Calculated properties

Q: What does r2SCAN+rVV10 give for C15H22AlNO (P-1)?
A: The mean atomic volume is 8.8 Å^3/atom.

Task: estimate the DFT-r2SCAN result for tin(II) chloride phosphate (Sn2(PO4)Cl) (Ama2).
Answer: m_e* along b 0.50 m0, electron effective mass along a 0.70 m0 and m_e*[001] 0.70 m0

Task: estimate the SevenNet-l3i5 (machine-learned potential) result for Ti4PdHg (P4/mmm).
Answer: bulk elastic modulus 130 GPa

Q: What does DFT-r2SCAN give for La2ScSbO7 (Imma)?
A: The G is 87.4 GPa, the elastic modulus (E) is 223 GPa, the ν is 0.28, the ρ is 6.06 g/cc, the inverse volume compressibility is 167 GPa and the Ranganathan–Ostoja-Starzewski anisotropy index is 0.04.

Q: What does r2SCAN+rVV10 give for BiScSe3 (R3m)?
A: The zz component of the Sc electric-field-gradient tensor in its principal axis system is 1.11 ×10²¹ V/m², the η_Q(Sc) is 0.00, the size of the Sc NMR quadrupolar coupling C_Q is 5.91 MHz, the highest Sc NQR frequency is 1.27 MHz, the zz component of the Bi electric-field-gradient tensor in its principal axis system is 0.178 ×10²¹ V/m² and the η_Q(Bi) is 0.00.

Q: What does r2SCAN+U give for Mg2V3O8 (C2/m) (absolute temperature 600 K)?
A: The frequency ω at which the normalized cumulative κ_L of 100 nm grains reaches 50% is 96 cm^-1 and the frequency ω at which the normalized cumulative κ_L of 100 nm grains reaches 90% is 301 cm^-1.

Q: What does DFT-PBEsol give for K3Ta2BiO9 (P-3m1)?
A: The lowest ω_opt(Γ) (< 0 if imaginary) is 130.3 cm^-1, the average electronic part of the relative permittivity is 5.537 and the long-wavelength index of refraction (isotropic average) is 2.353.

Q: What does r2SCAN+rVV10 give for the Nb2C(0001)/Ag(111) interface?
A: The ideal work of separation is 3.15 J/m^2, the adhesion energy W_ad (capped at twice the metal's surface energy) is 2.48 J/m^2, the contact angle θ is 0 ° and the separation between the metal and substrate slabs is 2.50 Å.

Q: What does r2SCAN+rVV10 give for amorphous SiO2–Al2O3 (97.4 mol% SiO2, 2.6 mol% Al2O3) (remark: a learned potential made the glass; the cells have voids)?
A: The mean Born charge of Al is 2.61 e, the mean Born charge of O is -1.60 e and the mean Born charge of Si is 3.20 e.

Task: estimate the DFT-r2SCAN result for Ti2Ni-type Mg2Pd.
Answer: G 32 GPa and elastic modulus (E) 84 GPa

Q: What does rVV10 give for ZrSn2S2Se4 (P3m1) (+2.4% strain along the [0001] axis, no transverse cell relaxation) (remark: without LO-TO splitting)?
A: The highest-frequency Γ mode without LO–TO splitting is 295 cm^-1.

Q: What does GAM give for CuPS3 (P42/mnm) (P = 3 GPa) (remark: doubtful: the result may have an error that comes from the set-up or the analysis)?
A: The conduction-band effective mass is 6.06 m0.

Q: What does DFT-r2SCAN give for amorphous Al0.8Ca0.2O0.69N0.48 (remark: a learned potential made the glass)?
A: The total dielectric constant (electronic + ionic) is 10.615.

Q: What does DFT-r2SCAN give for the (110) surface plane of yttrium aluminium monoclinic (Y4Al2O9) (terminated by O (out of 3 O) over Y, 2 O (out of 3 O) and O, from the bulk band edges)?
A: The surface electron affinity (EA) is 1.08 eV.

Q: What does DFT (LDA) give for FeNi6Ge (P4/mmm)?
A: The total magnetic moment per atom is 0.64 μ_B/atom.

Q: What does r2SCAN+rVV10 with HSE06 band edges give for a vertical phosphorene/MoSi2N4 heterostructure of monolayers (remark: this method failed a lab check: barrier for holes)?
A: The valence-band offset (MoSi2N4 minus phosphorene) is -0.610 eV.